Simulation summary

Ag₃CuSi₂Te₆ (P1, #1)
functional: r2SCAN+rVV10
total magnetic moment per formula unit: 0.00 μB

GaAl₂As₂P (Cmc2₁, #36)
functional: HSE06
total magnetic moment per formula unit: 0.00 μB

Ti₂W₃O₁₂ (Pbcn, #60)
functional: HSE06
remark: another spin order may be lower
total magnetic moment per formula unit: 2.00 μB

TiPdPb (Fmm2, #42)
functional: r2SCAN
total magnetic moment per formula unit: 0.00 μB

Ba₂Mg₁₅Pd₂ (R3̄m, #166)
functional: r2SCAN
total magnetic moment per formula unit: 0.00 μB

Ca2Cu3TaO6 (C2/m)
functional: r2SCAN
total magnetic moment per formula unit: 0.00 μB

Ti2NiAl3 (P63/mmc)
functional: r2SCAN
total magnetic moment per formula unit: 2.55 μB

NbSb₂S₂ (P6̄m2, #187)
functional: vdW-DF-cx
total magnetic moment per formula unit: 0.00 μB

Mn₄As₂Te (I4̄m2, #119)
functional: r2SCAN+rVV10
total magnetic moment per formula unit: 0.00 μB

MgAl₂SiN₄ (I4̄2m, #121)
functional: HSE06
total magnetic moment per formula unit: 0.00 μB

CoPdSn (P4/nmm, #129)
functional: r2SCAN
total magnetic moment per formula unit: 0.00 μB

Ti₄Te₅ (P6₃/mmc, #194)
functional: r2SCAN+rVV10
total magnetic moment per formula unit: 0.00 μB

CuSnO3 (Pmma)
functional: HISS
remark: another spin order may be lower
total magnetic moment per formula unit: 1.0 μB

BeB2CN4 (Pmn21)
functional: HSE06
total magnetic moment per formula unit: 0.00 μB

Cs₂RbCeCl₆ (Fm3̄m, #225)
functional: r2SCAN+U
total magnetic moment per formula unit: 1.0 μB

Li3TiV4O8 (C2/m)
functional: r2SCAN+U
total magnetic moment per formula unit: 0.00 μB